Computed values

crystal & symmetry & method & remark & result \\
\hline
amorphous Si0.23B0.42N0.12H0.23 (ρ = 1.703 g/cm³) & - & r2SCAN+rVV10 & a learned potential made the glass & vibrational contribution to the entropy at room temperature 1.24 k_B per atom; E$_{ZPE}$ 140 meV per atom \\
MgRhZn$_{2}$ & I4/mmm & r²SCAN & - & E above hull 18 meV per atom; cohesive energy per atom 2.93 eV/atom; density of states at the Fermi energy 0.35 per eV per atom; Sommerfeld constant without mass enhancement 3.28 mJ/(mol K²); density ρ 7.51 g/cm3 \\